First-principles data

Crystal, Symmetry, Functional, Result
Ba7La16Cu4CoPt4O40, P1, HSE06, unit cell volume (Z = 1) 1115 Å³
Sc3Au2In3, P-62m, r2SCAN, unit cell volume 168.7 Å³; number of atoms in the cell 8; volume per atom 21.09 Å³
Cs2HfF4I2, I4/mmm, LDA, unit cell volume 537.7 Å³; number of atoms in the cell 18
SrCdSe2, P3m1, r2SCAN, unit cell volume 122.2 Å³; number of atoms in the cell 4
ZnTi, P4/nmm, LDA, unit cell volume 57.81 Å³; number of atoms in the cell 4; volume per atom 14.45 Å³
Ag3PSe4, Pmn2_1, r2SCAN, unit cell volume 389.6 Å³; number of atoms in the cell 16
Ca2PaP3, C2/m, r2SCAN, unit cell volume (Z = 4) 581.3 Å³
RaLaZnAmO5, Fmmm, r2SCAN, unit cell volume (Z = 8) 1102 Å³
Rb2HfTe2F, P-3m1, r2SCAN+rVV10, unit cell volume 171.4 Å³; number of atoms in the cell 6
ZnO, F-43m, revPBE+D3(BJ), unit cell volume 96.80 Å³; number of atoms in the cell 8; volume per atom 12.10 Å³
Ga7P3As3Sb, Imm2, r2SCAN, unit cell volume 627.8 Å³; number of formula units Z 2
SrIn5Pd2, Immm, SevenNet-0 (machine-learned potential), unit cell volume (16 atoms) 393.2 Å³